DFT results

Compound & Symmetry & Method & RMS Fermi velocity v$_{F}$,rms [10⁵ m/s] & Plasma frequency ω$_{p}$ along a [eV] & ħω_p,b [eV] & ω$_{p}$ (E ∥ c) [eV] \\
\hline
D023 Al$_{3}$Zr & - & r²SCAN & 7.45 & 4.85 & 4.85 & 3.52 \\
Ta4Be2C5 & P-3m1 & r²SCAN & 6.04 & 5.59 & 5.59 & 1.80 \\